First-principles data

Formula; Symmetry; Method; Calculated E_CBM − E_VBM in the gapped spin channel [eV]
Ce6Pa4O19 (cerium protactinium oxide); Cm, #8; r2SCAN meta-GGA; 3.55
pyrochlore In2Ir2O7; -; r2SCAN meta-GGA; 2.12